First-principles data

Task: estimate the DFT-r2SCAN result for C40 titanium disilicide.
Answer: magnetic moment 0.00 μB per formula unit

Task: estimate the DFT-r2SCAN result for LaGaAl (P$\bar{6}$m2, No. 187).
Answer: magnetic moment 0.00 μB/formula unit

Q: What does DFT-r2SCAN give for Mg11GeSe8S4 (R-3m)?
A: The total spin moment per formula unit is 0.00 μB.

Q: What does r2SCAN+U give for Al$_{2}$MoO$_{6}$ (P4$_{2}$/mnm, No. 136)?
A: The magnetic moment is 0.00 μB/formula unit.